Calculated properties

formula; symmetry; functional; result
ZnIrF6; R-3; DFT-r2SCAN; "cell volume V (hexagonal axes, Z = 3) 298.1 Å³; volume per atom 12.42 Å³"
Ca5Sb2Te2; Cmce; DFT-HSE06; "unit-cell volume 1138 Å³; number of formula units Z 4; volume per atom 31.62 Å³"